DFT results

TaHfN in P4/nmm, tetragonal was studied in r²SCAN, where its elongation of the equilibrium crystal shape equals 1, its flatness of the equilibrium crystal shape equals 1.058, its dominant facet family's share of the equilibrium crystal shape (ECS) area equals 43 %, its average surface energy of the equilibrium crystal shape equals 2.12 J m⁻², its formation energy E_f of 5 nm NPs equals -0.978 eV per atom and its sphericity Ψ of the equilibrium particle shape equals 0.87.
Within r²SCAN, GaTi6C5Sb in P2_1/m, monoclinic is found to have an elongation of the equilibrium crystal shape of 1.08, a flatness of the equilibrium crystal shape of 2.12, a dominant facet family's share of the equilibrium crystal shape (ECS) area of 48 %, an average surface energy of the equilibrium crystal shape of 1.22 J m⁻², a formation energy E_f of 5 nm NPs of -0.724 eV per atom and a sphericity Ψ of the equilibrium particle shape of 0.77.
La2Te in I4/mmm was studied in r2SCAN+rVV10, where its elongation of the equilibrium crystal shape equals 1.08, its flatness of the equilibrium crystal shape equals 1, its dominant facet family's share of the equilibrium crystal shape (ECS) area equals 39 %, its average surface energy of the equilibrium crystal shape equals 0.92 J m⁻², its formation energy E_f of 5 nm NPs equals -1.008 eV per atom and its sphericity Ψ of the equilibrium particle shape equals 0.96.
CrSb2 in C2/c was studied in r²SCAN (remark: with most of the surface rearranged), where its elongation of the equilibrium crystal shape equals 1.14, its flatness of the equilibrium crystal shape equals 1.125, its dominant facet family's share of the equilibrium crystal shape (ECS) area equals 32 %, its average surface energy of the equilibrium crystal shape equals 0.51 J m⁻², its formation energy E_f of 5 nm NPs equals 0.169 eV per atom and its sphericity Ψ of the equilibrium particle shape equals 0.93.
NiTbSi2 in Cmcm, orthorhombic was studied in r²SCAN, where its elongation of the equilibrium crystal shape equals 1.14, its flatness of the equilibrium crystal shape equals 1.004, its dominant facet family's share of the equilibrium crystal shape (ECS) area equals 47 %, its average surface energy of the equilibrium crystal shape equals 1.54 J m⁻², its formation energy E_f of 5 nm NPs equals -0.694 eV per atom and its sphericity Ψ of the equilibrium particle shape equals 0.95.
Within r²SCAN, Ta3Hf2Si4 in P2_1/c, monoclinic is found to have an elongation of the equilibrium crystal shape of 1, a flatness of the equilibrium crystal shape of 1.116, a dominant facet family's share of the equilibrium crystal shape (ECS) area of 18 %, an average surface energy of the equilibrium crystal shape of 2.26 J m⁻², a formation energy E_f of 5 nm NPs of -0.516 eV per atom and a sphericity Ψ of the equilibrium particle shape of 0.95.